First-principles data

- orthorhombic antiperovskite Ca3AsN: AMSET without the carriers' screening of phonons (r2SCAN's bands fitted to HSE06's, with spin-orbit coupling) share of polar phonons in the pure crystal's scattering of holes at 600 K 99 %, ratio of the best axis's peak power factor with holes at 600 K by AMSET to the worst axis's at that doping 1.1, peak power factor with holes at 600 K by AMSET along the best axis 5.7 μW/(cm K²), conductivity with 10¹⁹ holes per cm³ at 600 K by AMSET 18 S/cm, mobility with 10¹⁹ holes per cm³ at 600 K by AMSET 11 cm²/(V s)
- RuSi2 [Cmce]: AMSET without the carriers' screening of phonons (r2SCAN's bands fitted to HSE06's, with spin-orbit coupling) share of polar phonons in the pure crystal's scattering of holes at 600 K 100 %, ratio of the best axis's peak power factor with holes at 600 K by AMSET to the worst axis's at that doping 1.5, peak power factor with holes at 600 K by AMSET along the best axis 10.1 μW/(cm K²), conductivity with 10¹⁹ holes per cm³ at 600 K by AMSET 279 S/cm, mobility with 10¹⁹ holes per cm³ at 600 K by AMSET 174 cm²/(V s)
- HgCd4Se5 [R3m, rhombohedral]: AMSET without the carriers' screening of phonons (r2SCAN's bands fitted to HSE06's, with spin-orbit coupling) share of polar phonons in the pure crystal's scattering of holes at 600 K 91 %, ratio of the best axis's peak power factor with holes at 600 K by AMSET to the worst axis's at that doping 2.2, peak power factor with holes at 600 K by AMSET along the best axis 5.5 μW/(cm K²), conductivity with 10¹⁹ holes per cm³ at 600 K by AMSET 13 S/cm, mobility with 10¹⁹ holes per cm³ at 600 K by AMSET 8 cm²/(V s)